DFT results

- cubic Ru2MgGe (space group Fm-3m, cubic): DFT (r2SCAN) E_f -0.2 eV atom⁻¹
- Y4N2S3 (space group C2/m): r²SCAN+rVV10 E_f -2.3 eV atom⁻¹
- orthorhombic POCl3 (space group Pnma, orthorhombic): r²SCAN+D4 E_f -1.3 eV atom⁻¹ [measured: POCl3 (phase not stated): formation enthalpy -628.9 kJ/mol (298 K)]
- monoclinic Th2CuTe6 (space group P21/m, monoclinic): r²SCAN+rVV10 E_f -1.0 eV atom⁻¹